First-principles data

Calculations on Cu2Ca2PAs [P-6m2, #187] with PET-OMAD-S (machine-learned potential) yield a unit-cell volume of 111.6 Å³, a number of formula units Z of 1 and a volume per atom of 18.59 Å³.
Calculations on Ti3ZrS5O3 [Amm2, #38] with DFT (PBE) yield a unit cell volume of 431.2 Å³, a number of atoms in the cell of 24 and a volume per atom of 17.97 Å³.
With DFT (r2SCAN), we obtain for Te3SeO12 [P2] a unit cell volume (Z = 1) of 196.4 Å³ and a volume per atom of 12.28 Å³.
With DFT (PBEsol), we obtain for Ba2Te3S [P1] a unit cell volume (6 atoms) of 219.5 Å³.
Calculations on ordered Ta0.5Nb0.5C [P-6m2, #187] with MACE-MPA-0 (machine-learned potential) yield a unit cell volume (8 atoms) of 92.18 Å³.
With DFT (PBEsol), we obtain for SnCo2Mn [P4/mmm, #123] a volume of the conventional unit cell of 51.77 Å³ and a number of formula units Z of 1.
Calculations on AuB26N27 [Cm, #8] with r²SCAN+rVV10 yield a conventional cell volume of 1004 Å³ and a number of formula units Z of 2.
Calculations on SnSiO4 [I-4, #82] with DFT (PBEsol) yield a unit-cell volume of 214.4 Å³ and a number of formula units Z of 2.
With DFT (PBEsol), we obtain for uranium dibismuthide [P4/nmm, #129] (remark: not the ground state) a unit cell volume (6 atoms) of 171.1 Å³ and a volume per atom of 28.51 Å³.
Calculations on Ca2Mg2Cu6Zn9 [R-3m] with DFT (r2SCAN) yield a cell volume V (hexagonal axes) of 876.1 Å³ and a number of formula units Z of 3.
Calculations on RhVGe [F-43m, #216] with DFT (r2SCAN) yield a unit-cell volume (Z = 4) of 191.0 Å³.
With SevenNet-l3i5 (machine-learned potential), we obtain for Cu2O [P42/mnm] a conventional cell volume of 70.56 Å³ and a number of atoms in the cell of 6.
With r²SCAN+rVV10, we obtain for Sc2MnAlBi [P1] a volume of the conventional unit cell (Z = 16) of 1779 Å³ and a volume per atom of 22.24 Å³.
With AM05, we obtain for AgCuPtSb [F-43m, #216] a unit cell volume of 263.6 Å³ and a number of atoms in the cell of 16.
Calculations on TaK7O6 [R3, #146] with MACE-MPA-0+D3(BJ) (machine-learned potential) yield a conventional cell volume (hexagonal axes) of 757.8 Å³, a number of formula units Z of 3 and a volume per atom of 18.04 Å³.
Calculations on δ-Pd2Al3 [P-3m1] with DFT (PBEsol) yield a cell volume (Z = 1) of 78.93 Å³ and a volume per atom of 15.79 Å³.
Calculations on AsGaO3 [P4mm, #99] with r²SCAN+D3(BJ) yield a unit cell volume (Z = 1) of 57.93 Å³ and a volume per atom of 11.59 Å³.
With PET-OMat-S (machine-learned potential), we obtain for Li2Sb2SeS3 [Pm, #6] a volume of the unit cell of 180.9 Å³ and a number of formula units Z of 1.
With DFT (r2SCAN), we obtain for strontium digallide [I4_1/amd, #141] a unit cell volume of 301.3 Å³ and a number of formula units Z of 4.
Calculations on VCrGa2O6 [R3, #146] with r²SCAN+U yield a conventional cell volume (hexagonal axes, Z = 3) of 295.8 Å³ and a volume per atom of 9.860 Å³.
Calculations on magnesia [Fm-3m, #225] with DFT (r2SCAN) yield a cell volume V of 73.82 Å³, a number of formula units Z of 4 and a volume per atom of 9.227 Å³.
Calculations on Cu3GaAl10O18 [C2/m] with DFT (r2SCAN) yield a unit-cell volume (Z = 2) of 626.6 Å³.
With DFT (PBE), we obtain for GaScYN3 [I4mm, #107] a unit cell volume (Z = 2) of 149.6 Å³.
With DFT (r2SCAN), we obtain for Ni6TiSc5 [Immm, #71] a cell volume (24 atoms) of 365.8 Å³.
Calculations on AgRbSiCl6 [P312, #149] with DFT (PBEsol) yield a volume of the conventional unit cell of 258.7 Å³, a number of atoms in the cell of 9 and a volume per atom of 28.75 Å³.
With r²SCAN+U, we obtain for Co4SrBa7Sb4O24 [Amm2, #38] a conventional cell volume of 1093 Å³ and a number of formula units Z of 2.
Calculations on Co7Y12 [Im-3, #204] with DFT (r2SCAN) yield a unit cell volume (Z = 2) of 908.6 Å³.
Calculations on LiNa2HSe2 [R3m, #160] with DFT (PBE) yield a unit cell volume (hexagonal axes, 18 atoms) of 374.2 Å³.
Calculations on Ti6C2N [C2/m] with DFT (r2SCAN) yield a unit cell volume of 232.9 Å³ and a number of atoms in the cell of 18.
With PBE+D3(BJ), we obtain for InGa3Te4 [P3m1] a volume of the unit cell of 248.2 Å³ and a number of formula units Z of 1.
With DFT (r2SCAN), we obtain for MoMg7Pr24 [P4/mmm, #123] a volume of the conventional unit cell of 1032 Å³ and a number of formula units Z of 1.
With r²SCAN+U, we obtain for Cr3B7O13Br [F-43c] a unit cell volume (192 atoms) of 1789 Å³.